crystal	symmetry	case	functional	result	lab value
PdInSn	#186	-	PBEsol	elastic constant C33 95.43 GPa; elastic constant C44 30.79 GPa; Drude plasma energy (mean over directions) 6.528 eV; Drude plasma energy (in the basal plane) 6.998 eV; Drude plasma energy (along c) 5.467 eV; resistivity times mean free path, ρλ (mean over directions) 11.80 10⁻¹⁶ Ω m²	-
V3Rh2Pt	#123	-	PBEsol	elastic constant C33 426.1 GPa; elastic constant C44 147.3 GPa; Drude plasma energy (mean over directions) 6.260 eV; Drude plasma energy (in the basal plane) 6.480 eV; resistivity times mean free path, ρλ (mean over directions) 5.815 10⁻¹⁶ Ω m²; resistivity times mean free path, ρλ (in the basal plane) 5.229 10⁻¹⁶ Ω m²	-
Nb3Co2Cu	P4/mmm	-	PBEsol	elastic constant C33 283.1 GPa; elastic constant C44 99.79 GPa; Poisson's ratio (Hill average) 0.377; longitudinal speed of sound in a polycrystal 5.509 km/s; transverse speed of sound in a polycrystal 2.445 km/s; elastic Debye temperature 341.6 K	-
Hf2TaNbGe2	#115	-	PBEsol	elastic constant C33 340.0 GPa; elastic constant C44 88.84 GPa; Drude plasma energy (mean over directions) 3.979 eV; Drude plasma energy (in the basal plane) 4.467 eV; Drude plasma energy (along c) 2.755 eV; resistivity times mean free path, ρλ (mean over directions) 18.65 10⁻¹⁶ Ω m²	-
MgO	Fm-3m	-	vdW-DF-cx	elastic constant C33 287 GPa; elastic constant C44 145 GPa; elastic constant C66 145 GPa	C44 = 156 GPa (cubic, single crystal, 298 K)
Y2RhNi	#123	-	PBEsol	elastic constant C33 162.8 GPa; elastic constant C44 38.33 GPa; Poisson's ratio (Hill average) 0.339; longitudinal speed of sound in a polycrystal 4.582 km/s; transverse speed of sound in a polycrystal 2.263 km/s; elastic Debye temperature 283.6 K	-
LiH	Fm-3m	-	vdW-DF3-opt2	elastic constant C33 83.1 GPa; elastic constant C44 50.4 GPa; elastic constant C66 50.4 GPa	C44 = 45.9 GPa (single crystal, 298 K, 7Li isotope, adiabatic)
ScAlO3	R3c	-	PBEsol	elastic constant C33 254.4 GPa; elastic constant C44 103.8 GPa; highest zone-centre vibration of the computed cell 697.2 cm⁻¹; Poisson's ratio (Hill average) 0.270; longitudinal speed of sound in a polycrystal 8.948 km/s; transverse speed of sound in a polycrystal 5.026 km/s	ScAlO3 (Pnma): transverse speed of sound = 4.86 km/s (polycrystal, bulk density 4.15 g/cm3); ScAlO3 (perovskite, Pnma): longitudinal speed of sound = 10.08 km/s (isotropic aggregate)
plumbous fluoride	#225	-	HSE06	elastic constant C33 110 GPa; elastic constant C44 22.7 GPa; elastic constant C66 22.7 GPa	C44 = 24.54 GPa (cubic, single crystal, 300 K)
monoclinic lanthanum(III) phosphate	-	-	r2SCAN+D3	elastic constant C33 195 GPa; elastic constant C44 48.1 GPa; elastic constant C66 48.1 GPa	-
LiNaSO4	#82	-	PBEsol	elastic constant C33 47.11 GPa; elastic constant C44 14.88 GPa; Poisson's ratio (Hill average) 0.344; longitudinal speed of sound in a polycrystal 5.077 km/s; transverse speed of sound in a polycrystal 2.474 km/s; elastic Debye temperature 346.9 K	-
monoclinic ZrO2	P21/c	-	HSE06+D3	elastic constant C33 227 GPa; elastic constant C44 100 GPa; elastic constant C66 143 GPa	-
KNa2BiBr6	#146	-	HISS	elastic constant C33 21.30 GPa; elastic constant C44 6.87 GPa; Poisson's ratio (Hill average) 0.332; longitudinal speed of sound in a polycrystal 2.467 km/s; transverse speed of sound in a polycrystal 1.237 km/s; elastic Debye temperature 127.2 K	-
B1 calcium monoselenide	-	-	LAK	elastic constant C33 115 GPa; elastic constant C44 31.0 GPa; elastic constant C66 31.0 GPa	-
CaPtLi2	#123	-	PBEsol	elastic constant C33 52.61 GPa; elastic constant C44 16.13 GPa; Drude plasma energy (mean over directions) 4.385 eV; Drude plasma energy (in the basal plane) 3.884 eV; Drude plasma energy (along c) 5.245 eV; resistivity times mean free path, ρλ (mean over directions) 17.85 10⁻¹⁶ Ω m²	-
TaVCSe2	#156	-	rVV10	elastic constant C33 73.03 GPa; elastic constant C44 17.98 GPa; Poisson's ratio (Hill average) 0.238	-
elemental silicon-I	-	-	optB88-vdW	elastic constant C33 153 GPa; elastic constant C44 76.3 GPa; elastic constant C66 76.3 GPa	C33 = 166.1 GPa (single crystal, sample axes, axes 1 and 2 not cube axes, laser ultrasonics group velocity), C44 = 79 GPa (A4 (diamond), single crystal)
dicobalt silicate	#62	-	LDA	elastic constant C33 292 GPa; elastic constant C44 66.4 GPa; elastic constant C66 46.6 GPa	-
IrGa2Al6	P-62m	-	HSE06	elastic constant C33 105.0 GPa; elastic constant C44 39.60 GPa; Poisson's ratio (Hill average) 0.285; longitudinal speed of sound in a polycrystal 5.300 km/s; transverse speed of sound in a polycrystal 2.905 km/s; elastic Debye temperature 378.3 K	-
Y3NiIn5	#189	-	PBEsol	elastic constant C33 115.6 GPa; elastic constant C44 67.53 GPa; Poisson's ratio (Hill average) 0.239; longitudinal speed of sound in a polycrystal 4.401 km/s; transverse speed of sound in a polycrystal 2.576 km/s; elastic Debye temperature 300.2 K	-
CoPt2NiSi2	R3m	-	HSE06	elastic constant C33 214.6 GPa; elastic constant C44 104.6 GPa; Poisson's ratio (Hill average) 0.341; longitudinal speed of sound in a polycrystal 5.162 km/s; transverse speed of sound in a polycrystal 2.535 km/s; elastic Debye temperature 356.7 K	-
Y2ZnAlC	#123	-	PBEsol	elastic constant C33 200.9 GPa; elastic constant C44 67.31 GPa; Poisson's ratio (Hill average) 0.220; longitudinal speed of sound in a polycrystal 6.032 km/s; transverse speed of sound in a polycrystal 3.612 km/s; elastic Debye temperature 447.1 K	-
Be4Si2O7(OH)2	#36	-	optB88-vdW	elastic constant C33 230 GPa; elastic constant C44 92.3 GPa; elastic constant C66 61.4 GPa	-
hcp zirconium	-	-	SCAN	elastic constant C33 165 GPa; elastic constant C44 29.7 GPa; elastic constant C66 44.0 GPa	C33 = 165 GPa (hexagonal, single crystal, 298 K), C44 = 32 GPa (hcp, single crystal, 298 K), C66 = 35.3 GPa (α, single crystal, 298 K)
Zr2TiMoN4	I4/mmm	-	PBEsol	elastic constant C33 640.6 GPa; elastic constant C44 106.9 GPa; Poisson's ratio (Hill average) 0.283; longitudinal speed of sound in a polycrystal 8.137 km/s; transverse speed of sound in a polycrystal 4.473 km/s; elastic Debye temperature 672.9 K	-
ZrGeO4	I41/a	-	BLYP	elastic constant C33 244 GPa; elastic constant C44 61.7 GPa; elastic constant C66 99.3 GPa	-
Ba8PbGeP2	#123	(1,1) superlattice	PBEsol	elastic constant C33 53.57 GPa; elastic constant C44 5.40 GPa; Poisson's ratio (Hill average) 0.332; longitudinal speed of sound in a polycrystal 2.788 km/s; transverse speed of sound in a polycrystal 1.397 km/s; elastic Debye temperature 136.6 K	-